r2SCAN predicts that TaV3H4 (space group C2/m, #12) has a pressure derivative of the highest zone-centre vibrational frequency of 10.46 cm⁻¹ per GPa, a Grüneisen constant of the highest-wavenumber vibration at the Brillouin zone centre of 1.27, a dω/dP of the highest Raman-active mode of 10.46 cm⁻¹ per GPa, a smallest zone-centre mode Grüneisen parameter γ_i (ω > 50 cm⁻¹) of 0.31 and a bulk modulus from hydrostatic compression of 194 GPa.